Computed values

crystal; space group; method; result
scheelite-type rubidium perrhenate; -; r²SCAN; unit-cell volume (Z = 4) 452.2 Å³
MoP; P-6m2; GGA-PBEsol; "volume of the conventional unit cell 28.32 Å³; number of atoms in the cell 2"
Ag2AlO4Sc; R-3m; r²SCAN; "cell volume V (hexagonal axes) 595.8 Å³; number of atoms in the cell 48"
GeO3Zn2; C2; GGA-PBE; "unit-cell volume 307.4 Å³; number of atoms in the cell 24"
NaPaO3; R-3c; r²SCAN+rVV10; "unit-cell volume (hexagonal axes) 439.5 Å³; number of formula units Z 6"
zinc blende aluminum nitride; -; GGA-PBE; "unit cell volume 85.91 Å³; number of atoms in the cell 8"
TaVN2; Pmm2; r²SCAN; "cell volume V 38.87 Å³; number of formula units Z 1; volume per atom 9.718 Å³"
Co3Fe2MnNi6; Pmm2; GGA-PBEsol; "volume of the unit cell 127.6 Å³; number of atoms in the cell 12"
Mg3N3Ta; Cmcm; GGA-PBEsol; unit cell volume (28 atoms) 363.5 Å³
double perovskite Ba2MoNiO6; -; r²SCAN+rVV10; "cell volume 516.1 Å³; number of atoms in the cell 40"
AlHfN6Zr4; C2/m; r²SCAN; conventional cell volume (24 atoms) 308.5 Å³
O4RbScSi; P31c; r²SCAN; "unit-cell volume 243.0 Å³; number of formula units Z 2; volume per atom 17.36 Å³"
O8TeWZr; C2; r²SCAN; "volume of the unit cell (Z = 4) 579.9 Å³; volume per atom 13.18 Å³"
As2B2GaSb; I-4m2; r²SCAN; "volume of the conventional unit cell 217.2 Å³; number of formula units Z 2"
YMgO; Cmce; r²SCAN; "unit cell volume 504.0 Å³; number of formula units Z 8; volume per atom 21.00 Å³"
C2Hf3N2Nb; P4mm; r²SCAN; "cell volume 94.61 Å³; number of atoms in the cell 8"